SnTaSbO6 (C2) / vdW-DF-cx / me*: 0.42 m0
AlO6ScY2 (C2/m, no. 12) / DFT-PBEsol / me*: 0.92 m0
Ca2TeF2 (P-3m1), -1.5% biaxial strain in the (11-20) plane / DFT-PBEsol / me*: 0.54 m0
Br6K2V (C2/m, no. 12) / r2SCAN+U+rVV10 / me*: 1.40 m0
Tl2HgReCl8 (P-1) / r2SCAN+rVV10 / me*: 16.00 m0
AuH6LiRb2 (I4/mmm, no. 139), under uniaxial strain of +0.5% in the [100] direction / DFT-r2SCAN (remark: doubtful: two programs disagree under PBEsol) / me*: 0.96 m0
Ca5O6Sr (C2/m, no. 12) / DFT-r2SCAN / me*: 0.57 m0
Ga7P6Sb (Cm, no. 8) / DFT-r2SCAN / me*: 0.29 m0
CaO3Zn2 (P3m1, no. 156), 3 GPa / DFT-PBEsol / me*: 0.23 m0
C3N6Y2 (C2/m, no. 12) / DFT-PBEsol / me*: 0.78 m0
Ag3FO4Se (P-43m, no. 215) / DFT-r2SCAN / me*: 0.35 m0
MoO4Ta (I4_1md, no. 109) / r2SCAN+U / me*: 1.20 m0
Na3Nd2Te6Tm (C2/m, no. 12) / r2SCAN+rVV10 / me*: 0.45 m0
Cl2F2MnTl2 (I4/mmm, no. 139) / r2SCAN+U+rVV10 / me*: 0.54 m0
Ba2Bi2O5 (P2_1/c, no. 14), under uniaxial strain of +0.75% in the [010] direction / DFT-r2SCAN / me*: 0.57 m0
IKPbSe (R3m, no. 160) / rMS-RPBEl / me*: 0.67 m0